a photodiode's simulation (drift-diffusion, with HSE06's gap and carriers and r2SCAN+rVV10's spectrum) gives HgAsP [R3m] (remark: for evenly absorbed light, since the calculation absorbs none) a photodiode saturation current density of 6028.9 A/cm².